{"formula": "LaVO4", "sg": "P21/c", "case": "interstitial La", "xc": "hybrid DFT (HSE06)", "charge-state transition level (0/3+) referenced to the VBM [eV]": 3.25, "charge-state transition level (0/3+) under the CBM [eV]": 1.90}